crystal	symmetry	system	observed	functional	remark	result
Ni6Zn5Ge	Cmmm	-	-	r²SCAN	-	intensity reflection coefficient at 450 nm 40 %; intensity reflection coefficient at 550 nm 51 %; intensity reflection coefficient at 633 nm 56 %; intensity reflection coefficient at 650 nm 58 %
Y₂PtAuAl₄ intermetallic	Amm2, orthorhombic	-	-	r²SCAN	-	ε1 at 633 nm 2.8; absorptive part ε2 of the complex permittivity for 633 nm light 26
TiRu/SiGe(001) contact	-	-	-	r²SCAN with HSE06 band edges	this method failed its lab check	n-type barrier height 0.48 eV; p-type barrier height 0.55 eV
nickel antimonide (Ni₃Sb)	Pm-3m, cubic	(111) slab, film thickness 6.4 Å	-	PBEsol+DMFT	-	maximum long-time d-shell magnetic moment in the paramagnetic phase 0.152 μ_B; maximum instantaneous local moment of a d shell 0.993 μ_B; quasi-particle mass in units of the bare band mass 1.579
Dion–Jacobson CsNdTa₂O₇	P4/mmm, tetragonal	hole-type charge carriers	-	r²SCAN + spin-orbit coupling	-	(S²σ/τ)_max at T = 300 K 12 ×10¹⁰ W/(m K² s); (S²σ/τ)_max at T = 600 K 28 ×10¹⁰ W/(m K² s); (S²σ/τ)_max at T = 900 K 37 ×10¹⁰ W/(m K² s)
ZnGeO₃	C2/c, monoclinic	-	-	HSE06	-	optical dielectric constant 3.51; refractive index 1.87; birefringence 0.043; sub-bandgap reflectance 0.092; electronic dipole polarizability 6.07 Å³ per formula unit
Na2AgTl3S6	C2/m	+0.75% biaxial strain in the (001) plane	-	sX-LDA	-	calculated band gap Eg 0.8 eV
La4Ni2Pd5	P2/m	-	-	r²SCAN	-	C44 23.2 GPa; C55 19.4 GPa; C66 22.7 GPa; C15 -9.1 GPa; C25 -3.5 GPa; C35 -4.5 GPa
β-AgI	P6₃mc, hexagonal	-	refractive index 2.104 (hexagonal, at 1318 nm, in the basal plane), refractive index 2.229 (hexagonal, at 589 nm, along c)	r²SCAN and r²SCAN+rVV10	-	refractive index for light polarized perpendicular to the c axis 2.155; nc 2.172
Nb₈Ni₃Au intermetallic	C2/m, monoclinic	-	-	HSE06	-	near-Fermi-level density of states (DOS, window half-width ≈ 0.4 eV) 0.577 states/eV per atom
Sr₂IrZn intermetallic	R3m, rhombohedral	-	-	r²SCAN+rVV10	-	ε1 at 633 nm -3.2; absorptive part ε2 of the complex permittivity for 633 nm light 11
Ba₂RhIrGa₆ intermetallic	C2/m, monoclinic	-	-	r²SCAN	-	Drude plasma frequency 1.88 eV; vF,rms 3.23 ×10⁵ m/s; product of resistivity and mean free path 47.4 ×10⁻¹⁶ Ω m²; minimum plasma frequency 1.81 eV; max. plasma freq. 1.99 eV; product of resistivity and electron mean free path along the most favourable axis 46.4 ×10⁻¹⁶ Ω m²
La₄AsS₃	I4/mmm, tetragonal	(101) slab, LaS-terminated, with LaAs beneath	-	r²SCAN+rVV10	-	work function 2.2 eV
trigonal K₂GeF₆	-	-	-	r²SCAN	-	low-frequency dielectric constant 6
CuHgTeI	Pna2₁, orthorhombic	-	-	r²SCAN	-	mass per unit volume 6.79 g/cm3; signed distance to the hull of all other phases (positive above) 24 meV per atom; E_coh 2.19 eV per atom
lithium iron nitride (Li₆FeN₄)	P4₂/nmc, tetragonal	-	-	r²SCAN shifted to the HSE06 gap	-	n⊥c (λ = 589 nm) 2.99; c-axis refractive index at 589 nm 2.52
Mn2CrAl	P4/mmm	-	-	r²SCAN	-	wavelength of the dip in R(λ) 610 nm; reflectivity at the dip 46 %
R32 Ni₃S₂(10-11)/P-42m AgIn₅Se₈(001)	-	-	-	r²SCAN+rVV10	-	shortest nearest-neighbour distance across the interface 2.37 Å; interface dipole Δ -0.0281 eV
Sc2I3	C2/m	neutral I vacancy (site 1 of 3), 30-atom cell	-	LDA	-	calculated maximum bandgap in the neighbourhood of the Fermi energy 0.339 eV; calculated HOMO-LUMO gap 0.339 eV
silver gold fluoride (AgAuF₆)	R-3, rhombohedral	-	-	r²SCAN	-	C11 17.3 GPa; C12 -3.3 GPa; C13 10.6 GPa; C33 26.7 GPa; C44 13.9 GPa; C14 -8.0 GPa
rubidium sodium gallium iodide (Rb₂NaGaI₄)	P2/m, monoclinic	pressure: 1 GPa	-	GGA-PBEsol	without LO-TO splitting	top zone-centre optical mode 140 1/cm
LuGa2N3	Imm2	-	-	MVS	-	orientationally averaged effective hole mass (harmonic average) 1.444 m_e
lithium bismuth cadmium fluoride (LiBiCdF₆)	P-31c, trigonal	-	-	r²SCAN shifted to the HSE06 gap	-	E_onset (direct absorption, α = 1/μm) 5.96 eV; calculated excess of the optical onset over the energy gap 0.35 eV; E_onset (direct absorption, α = 10/μm) 6.18 eV; α_direct at λ = 589 nm 0.00 per μm; ideal solar cell efficiency for a 0.5 μm thick absorber with direct absorption only 0.0 %
CoNiPt₂ intermetallic	Cmmm, orthorhombic	-	-	r²SCAN + spin-orbit coupling	-	orbital moment μL of Co for spins parallel to the c axis 0.077 μ_B; Pt orbital magnetic moment (spin quantization axis along a) 0.093 μ_B